formula  space group  system  theory  ε(+4/+3) − Ev [eV]  Ec − ε(+4/+3) [eV]
α-V₂O₅  Pmmn  substitutional carbon impurity at the oxygen site (C_O), on the 2a site, fractional coordinates 0.25, 0.25, 1.01  DD-RSH-CAM  1.09  3.39